First-principles data

Calculations on cubic GaCo3 (Fm-3m, no. 225) with WC yield a unit cell volume of 179.4 Å³, a number of atoms in the cell of 16 and a volume per atom of 11.22 Å³. Calculations on Rb2CaH2Cl2 (P4/mmm) with PET-MAD-S 1.6+D3(BJ) (machine-learned potential) yield a unit-cell volume (Z = 1) of 203.5 Å³. Calculations on tetragonal Zn2MgTe3 (I-4m2, no. 119) with HSE06 yield a volume of the conventional unit cell of 366.7 Å³ and a number of atoms in the cell of 12. Calculations on orthorhombic ordered Sn0.5Ge0.5 (F222, no. 22) with r2SCAN yield a unit cell volume (24 atoms) of 556.6 Å³ and a volume per atom of 23.19 Å³. Calculations on tetragonal Ag2FBr (P4/nmm, no. 129) with PBE+D3 yield a unit cell volume of 161.3 Å³ and a number of formula units Z of 2. With PBEsol, we obtain for tetragonal ZnPd6Si (I4/mmm, no. 139) a unit cell volume (16 atoms) of 223.4 Å³. Calculations on Zr3Zn2In (P4/mmm) with r2SCAN-L yield a volume of the conventional unit cell (Z = 1) of 117.8 Å³. Calculations on alpha-MnS (Fm-3m) with r2SCAN+rVV10 yield a volume of the conventional unit cell of 136.3 Å³ and a number of formula units Z of 4. Calculations on tetragonal SiSe2 (I-42d, no. 122) with r2SCAN yield a conventional cell volume of 317.3 Å³ and a number of formula units Z of 4. With r2SCAN+rVV10, we obtain for La4As3H3 (I-43d) a unit cell volume of 799.2 Å³ and a number of formula units Z of 4. With AM05, we obtain for Ba6HfO8 (Fm-3m) a volume of the conventional unit cell of 1220 Å³ and a number of atoms in the cell of 60. With PET-OMAD-S (machine-learned potential), we obtain for orthorhombic GeSi4C (Imm2, no. 44) a cell volume V (Z = 2) of 203.0 Å³ and a volume per atom of 16.92 Å³. With PET-OMAD-S+D3(BJ) (machine-learned potential), we obtain for monoclinic GeSiN2O (Cm, no. 8) a volume of the conventional unit cell (Z = 4) of 251.1 Å³. Calculations on zinc-blende SiGe with BLYP yield a cell volume V of 187.2 Å³ and a number of formula units Z of 4. Calculations on monoclinic C6H8P2O4 (P21/c, no. 14) with r2SCAN+D4 yield a conventional cell volume of 469.0 Å³ and a number of atoms in the cell of 40. Calculations on hexagonal Cd3Sc (P63/mmc, no. 194) with SevenNet-l3i5 (machine-learned potential) yield a cell volume of 174.5 Å³, a number of formula units Z of 2 and a volume per atom of 21.81 Å³.